First-principles data

In8CoTm2 (P4/mmm)
functional: r2SCAN
volume of the unit cell: 246.9 Å³
number of formula units Z: 1